Computed values

At the HSE06 level, Ba3Co(CN)3 [P63/m] shows a calculated E_gap of 1.18 eV.
According to r2SCAN+rVV10, trigonal Gd₂PBr₂ [P3m1] has a max. atomic moment of 7.15 μ_B, a saturation magnetization of 0.04 T, a Fermi-level spin polarization magnitude of 7 % and a lowest energy among non-FM spin configurations, referenced to FM of -6.7 meV per magnetic atom.
According to the Bethe-Salpeter equation (on r2SCAN's bands), L-SbOF [Pnma] has a BSE-calculated electron–hole binding energy of the lowest-lying spin-singlet exciton of 0.505 eV and a ΔE_ST of 582.6 meV.
According to PBEsol, hexagonal ZrHfN₂ [P-6m2] has a mass density of 10.66 g/cm^3, an average nearest-neighbor distance of 2.260 angstrom, a lattice constant a of 3.145 angstrom, a c-axis lattice parameter of 5.416 angstrom and a ⟨d_NN⟩ (Hf site, 6-fold coordination) of 2.255 angstrom.